## La3Sc2Ga3O12 [Ia-3d], temperature: 300
Boltzmann equation in PBEsol results
mean width of the phonons, as a share of their frequency, at 300 K by the Boltzmann equation in PBEsol: 1.65 %

## Ga4GeSb2Se [I-42m], temperature: 300
Boltzmann equation in PBEsol results
mean width of the phonons, as a share of their frequency, at 300 K by the Boltzmann equation in PBEsol: 1.00 %
share of the lattice thermal conductivity that is tunnelling between modes at 300 K by the Boltzmann equation in PBEsol: 1.11 %